| Crystal | Symmetry | Functional | Result |
|---|---|---|---|
| Sn8Ge3Si5 | Pm | r2SCAN | unit cell volume 440.1 Å³; number of atoms in the cell 16; volume per atom 27.50 Å³ |
| SrFeN2 | P21 | r2SCANh | unit cell volume (Z = 4) 235.4 Å³ |
| Mn5NiSi6 | P3 | r2SCAN | unit cell volume 277.9 Å³; number of formula units Z 2; volume per atom 11.58 Å³ |
| Si3Ge7 | R3m | PBEsol | unit cell volume (hexagonal axes) 655.1 Å³; number of formula units Z 3 |
| In2Al5As5Sb2 | R3m | PET-OMAD-S (machine-learned potential) | unit cell volume (hexagonal axes) 1087 Å³; number of atoms in the cell 42; volume per atom 25.87 Å³ |
| Lu2SeO5 | Aem2 | MACE-MPA-0+D3(BJ) (machine-learned potential) | unit cell volume 860.8 Å³; number of atoms in the cell 64; volume per atom 13.45 Å³ |
| C3H2N2Cl12 | P1 | r2SCAN+D4 | unit cell volume (19 atoms) 418.8 Å³ |
| IrIn2 | Fddd | SevenNet-0 (machine-learned potential) | unit cell volume (Z = 16) 988.4 Å³; volume per atom 20.59 Å³ |